Rh2O3(II)-type Ga2O3; r2SCAN; unit cell volume (20 atoms): 187.6 Å³
LiF (Fm-3m); PBEsol; unit cell volume (8 atoms): 64.02 Å³
MgBeZn4Se2Te4 (Cm); r2SCAN; cell volume V (24 atoms): 627.0 Å³
Sc3SeW2 (Immm, No. 71); r²SCAN+SOC; conventional cell volume (Z = 2): 239.4 Å³
AgCaSe2 (P4/mmm, No. 123); TPSS; conventional cell volume (4 atoms): 94.75 Å³
Al2Cu2PtRhTi2 (P-4m2, No. 115); PET-OMat-S (machine-learned potential); volume of the conventional unit cell (8 atoms): 114.6 Å³; volume per atom: 14.32 Å³
NaNbO3 (P4mm, No. 99); HSE06; unit-cell volume (5 atoms): 61.88 Å³
SrSb2O4 (R-3m); r²SCAN+D3(BJ); unit cell volume (hexagonal axes, Z = 3): 379.0 Å³; volume per atom: 18.05 Å³
Hf2O8TiZr (I-42m, No. 121); PBEsol; unit cell volume: 258.0 Å³; number of formula units Z: 2
Na3Sr3P2Sb (P-62m); PBEsol; unit cell volume: 239.9 Å³; number of atoms in the cell: 9; volume per atom: 26.66 Å³
F2MnO2Tl (C2/c, No. 15); PBE+U; unit cell volume (24 atoms): 365.5 Å³
C2GeSi3 (Cmc2_1, No. 36); PET-MAD-S 1.6 (machine-learned potential); unit cell volume (24 atoms): 310.8 Å³
Pd3TeSe5 (R3); r2SCAN; unit-cell volume (hexagonal axes, Z = 3): 572.6 Å³
GeH4 (P2_12_12_1, No. 19); r²SCAN+rVV10; unit cell volume (20 atoms): 256.8 Å³
Sr2Cu (I4/mcm); PET-MAD-S 1.6 (machine-learned potential); volume of the conventional unit cell: 430.3 Å³; number of formula units Z: 4; volume per atom: 35.86 Å³
Au2Gd2In (P4/mbm, No. 127); PET-OMat-S (machine-learned potential); volume of the unit cell (Z = 2): 247.1 Å³
Co2GeHfSi (Cmcm, No. 63); HSE06; cell volume V (Z = 4): 270.2 Å³; volume per atom: 13.51 Å³
Pt3Li3ZnSn (Pmm2); LDA; unit cell volume (8 atoms): 115.0 Å³
Ag4BrCl3 (P-43m, No. 215); PET-MAD-S 1.6 (machine-learned potential); unit cell volume: 222.3 Å³; number of atoms in the cell: 8; volume per atom: 27.79 Å³
Cu2GeSiSr2 (P4mm, No. 99); optB86b-vdW; unit-cell volume: 131.5 Å³; number of formula units Z: 1; volume per atom: 21.92 Å³
Bi2Ge3S6 (R3m); r²SCAN+rVV10; unit cell volume (hexagonal axes, Z = 3): 757.4 Å³; volume per atom: 22.95 Å³
Y4FeAs4O (P21/m); r²SCAN+rVV10; unit-cell volume (40 atoms): 874.4 Å³; volume per atom: 21.86 Å³
CdCu2MgO4 (Cmmm, No. 65); PET-OMat-S (machine-learned potential); unit cell volume: 169.6 Å³; number of formula units Z: 2
CoPdAu2In (P3m1); mBEEF (remark: not the ground state); unit cell volume (Z = 1): 89.64 Å³
HgS3TeZn3 (R3m, No. 160); HSE06; unit cell volume (hexagonal axes): 560.7 Å³; number of formula units Z: 3; volume per atom: 23.36 Å³
Pt2SSe3 (Pm, No. 6); rVV10; unit cell volume (12 atoms): 254.1 Å³
AlTa2W (P4/mmm, No. 123); optB88-vdW; unit cell volume (Z = 1): 67.91 Å³
Rb3PSe4 (I-43m); HSE06; volume of the unit cell (16 atoms): 573.2 Å³
C2NbZr (R-3m, No. 166); r2SCAN; unit cell volume (hexagonal axes, 24 atoms): 290.6 Å³
HgSnTe4Zn2 (I-4, No. 82); HSE12+SOC; cell volume V (16 atoms): 547.0 Å³; volume per atom: 34.19 Å³
antiperovskite Ba3SnO (Pm-3m); PBEsol; unit-cell volume (Z = 1): 156.7 Å³
AlInO3 (P6_3/mmc, No. 194); PBE; unit-cell volume: 112.5 Å³; number of atoms in the cell: 10